Simulation summary

When intermetallic PdCo4 (space group C2/m, #12) is calculated with RPA@PBEsol (remark: doubtful: it includes the strain energy of another functional's geometry), the formation energy from the elements is 0.0 eV atom⁻¹.
When intermetallic Y3CoGa (space group C2/m, #12) is calculated with r²SCAN, the formation energy from the elements is -0.3 eV atom⁻¹.
When the rubidium lanthanum selenide RbLaSe2 (space group P-3m1, #164) is calculated with PET-OMAD-S (machine-learned potential), the formation energy from the elements is -1.7 eV atom⁻¹.
We ran LDA on Ir3PtSn4 (space group Pmn21) and found that its formation energy from the elements is -0.3 eV atom⁻¹.
When the strontium lanthanum ruthenium oxide Sr8La3Ru3O21 (space group P1, #1) is calculated with r²SCAN, the formation energy from the elements is -2.6 eV atom⁻¹.
We ran PET-OMAD-S (machine-learned potential) on the zirconium niobium nitride ZrNb2N (space group P4/nmm, #129) and found that its formation energy from the elements is -0.9 eV atom⁻¹.
When intermetallic Cu5Pt7 (space group P3m1, #156) is calculated with BLYP (remark: doubtful: it includes the strain energy of another functional's geometry), the formation energy from the elements is 0.0 eV atom⁻¹.
We ran LDA on Ge8S3Se4Te (space group R3m, #160) (remark: doubtful: it includes the strain energy of another functional's geometry) and found that its formation energy from the elements is -0.2 eV atom⁻¹.
When the lanthanum manganese rhodium germanide La2MnRh3Ge4 (space group P-4m2, #115) is calculated with r²SCAN, the formation energy from the elements is -0.9 eV atom⁻¹.
We ran r²SCAN on InGaAl4Bi2Sb4 (space group Cm) and found that its formation energy from the elements is -0.2 eV atom⁻¹.
When Hf5C4As (space group Immm, #71) is calculated with r²SCAN+D3(BJ)-ATM, the formation energy from the elements is -1.0 eV atom⁻¹.
We ran r²SCAN+rVV10 on Al(HPO4)(H2PO4)·H2O (space group P2_1/c, #14) and found that its formation energy from the elements is -2.0 eV atom⁻¹.
We ran r²SCAN+U on Li4MnWO6 (space group C2) and found that its formation energy from the elements is -2.3 eV atom⁻¹.
When the magnesium mercury zinc selenide MgHg2Zn2Se5 (space group I-4m2, #119) is calculated with HSE06, the formation energy from the elements is -0.7 eV atom⁻¹.
We ran r²SCAN on the thorium ruthenium boride Th2RuB10 (space group Pbam, #55) and found that its formation energy from the elements is -0.6 eV atom⁻¹.
We ran PBE+U on the manganese iron vanadium oxide MnFeV3O10 (space group C2/m, #12) and found that its formation energy from the elements is -2.1 eV atom⁻¹.